Computed values

r2SCAN meta-GGA predicts that the interface between crystalline Ti3MoN4 and ZrO2, interfacial oxygen 7 nm⁻² (remark: a learned potential made the glass; this method failed its lab check) has an effective work function of 5.088 eV.